Computed values

formula & space group & theory & volume of the unit cell (Z = 1) [Å³] \\
\hline
ScAl3O6 & #164 & r2SCAN & 97.20 \\